First-principles data

[DFT (LDA)] indium(III) oxide (#60): CBM effective mass = 0.13 mₑ [experiment: In2O3 (Ia-3): electron mass 0.3 m_e (crystalline)]
[DFT (LDA)] delafossite CuInO2 (R-3m): wavenumber of the lowest-lying optical phonon at the Brillouin zone centre (negative if imaginary) = 120.8 cm⁻¹